Computed values

With r2SCAN, we obtain for rhombohedral InNaSe2 in R-3m, rhombohedral a cell volume V (hexagonal axes, Z = 3) of 287.9 Å³.

With PET-OMat-S (machine-learned potential), we obtain for tetragonal SnInCu2 in P4/mmm, tetragonal (remark: doubtful: it relaxed to a cell whose proportions differ from the given one's by over 8%) a cell volume V (4 atoms) of 73.14 Å³.

With r2SCAN, we obtain for Sc4PtB2As in I4/mcm a cell volume V of 505.6 Å³, a number of atoms in the cell of 32 and a volume per atom of 15.80 Å³.

Calculations on monoclinic In8Al2N8BiSb in Pm, monoclinic with PET-MAD-S 1.6 (machine-learned potential) yield a cell volume V (Z = 1) of 354.7 Å³ and a volume per atom of 17.73 Å³.

Calculations on monoclinic tungsten triselenide in P2_1/c, monoclinic with PET-OMAD-S (machine-learned potential) yield a cell volume V of 353.3 Å³, a number of atoms in the cell of 16 and a volume per atom of 22.08 Å³.

With PET-MAD-S 1.6 (machine-learned potential), we obtain for monoclinic In2Al3P3Sb2 in Cm, monoclinic a cell volume V (20 atoms) of 518.2 Å³ and a volume per atom of 25.91 Å³.

Calculations on tetragonal Al2CuLiS4 in I-4, tetragonal with r2SCANh yield a cell volume V (Z = 2) of 302.7 Å³.

Calculations on trigonal AlGa3AsSb3 in P3m1, trigonal with mBEEF yield a cell volume V (8 atoms) of 219.9 Å³.